First-principles data

Within r²SCAN, a configurationally random alloy of Y0.625Gd0.375VO4 [I41/amd, #141] is found to have a mean separation between nearest-neighbor gadolinium and oxygen atoms of 2.40 Å and a mean separation between nearest-neighbor yttrium and oxygen atoms of 2.37 Å.
A configurationally random alloy of Sc0.25Y0.75Ni4As2 [P42/mnm, #136] was studied in r²SCAN, where its mean separation between nearest-neighbor yttrium and nickel atoms equals 3.16 Å, its mean separation between nearest-neighbor yttrium and arsenic atoms equals 2.90 Å, its mean separation between nearest-neighbor scandium and nickel atoms equals 3.16 Å and its mean separation between nearest-neighbor scandium and arsenic atoms equals 2.84 Å.
Within r²SCAN+rVV10, a configurationally random alloy of Mg0.133Ge0.867Te [R3m, #160] is found to have a mean separation between nearest-neighbor germanium and tellurium atoms of 3.01 Å and a mean separation between nearest-neighbor magnesium and tellurium atoms of 2.99 Å.
A configurationally random alloy of PbPo0.743Se0.257 [Fm-3m, #225] was studied in r²SCAN+rVV10, where its mean separation between nearest-neighbor lead and selenium atoms equals 3.15 Å and its mean separation between nearest-neighbor lead and polonium atoms equals 3.30 Å.
Within r²SCAN+U, a random alloy of GdTi0.875Ga0.125O3 [Pnma] is found to have a mean separation between nearest-neighbor titanium and oxygen atoms of 2.05 Å and a mean separation between nearest-neighbor gallium and oxygen atoms of 2.01 Å.